We ran PET-MAD-S 1.6 (machine-learned potential) on monoclinic LiBO$_{2}$ and found that its conventional cell volume (16 atoms) is 147.5 Å³ and its volume per atom is 9.220 Å³. When PtTi [P4/mmm] is calculated with MACE-MPA-0 (machine-learned potential), the conventional cell volume (2 atoms) is 31.71 Å³. We ran r2SCAN+U on LiCr$_{2}$F$_{6}$ [P4$_{2}$/mmc] and found that its conventional cell volume is 237.4 Å³ and its number of formula units Z is 2. When Zr$_{3}$VAu$_{2}$ [Cm] is calculated with PBEsol, the conventional cell volume is 226.3 Å³ and the number of atoms in the cell is 12. When Pb$_{3}$HfTi$_{2}$O$_{9}$ [P4/mmm] is calculated with MACE-MPA-0+D3(BJ) (machine-learned potential), the conventional cell volume (Z = 1) is 194.7 Å³ and the volume per atom is 12.98 Å³. When zinc-blende ZnS [F-43m] is calculated with PBEsol, the conventional cell volume is 153.8 Å³ and the number of formula units Z is 4. When SiSe2 [I-42d] is calculated with HSE06, the conventional cell volume (Z = 4) is 318.5 Å³ and the volume per atom is 26.54 Å³. We ran BLYP on SrAlPdGe$_{2}$ [I$\bar{4}$m2] and found that its conventional cell volume (10 atoms) is 219.1 Å³. We ran HSE06 on Al$_{2}$Sc$_{3}$N$_{5}$ [C2/m] and found that its conventional cell volume is 202.9 Å³ and its number of atoms in the cell is 20. We ran PBEsol on SiSn [P$\bar{6}$m2] and found that its conventional cell volume (4 atoms) is 107.4 Å³. When HfAuAg [P4/nmm] is calculated with PBEsol, the conventional cell volume (6 atoms) is 109.0 Å³ and the volume per atom is 18.17 Å³. When HfSn$_{3}$O$_{8}$ [P$\bar{4}$2m] is calculated with PBEsol, the conventional cell volume (Z = 1) is 135.5 Å³ and the volume per atom is 11.29 Å³.